Calculated properties

compound  symmetry  method  states at the Fermi level [per eV per atom]
Ca₂Mg₆Sn₃  #189  r²SCAN  0.27
Co₂Al₃  #139  r²SCAN  0.24
YMg4Zn2  Cmmm  r²SCAN  0.40
Ti4Fe2Ga5  P2/m  r²SCAN  0.46
CaAg₃F₁₂  #167  r²SCAN  0.79
LaMg₂N₂  #164  r²SCAN  0.26
Nb₂MnSi₂  #127  r²SCAN  0.38
Ca₂Ga₃Al₂  #12  r²SCAN  0.28
Ba₄SrPa₃O₁₂  #229  r²SCAN  0.66
Ba₅Mg₄In₄  #87  r²SCAN  0.75
Ti₆Ir₅Cu  #71  r²SCAN  0.89
Ti₃Ni₂Zn₃  #189  r²SCAN  0.72
Y₆CrTe₂  #189  r2SCAN+rVV10  0.62
Li4Au2CdAl  P-4m2  r²SCAN  0.30
PdCuAu₂  #225  r²SCAN  0.29
La₈NiIr₅  #82  r²SCAN  0.52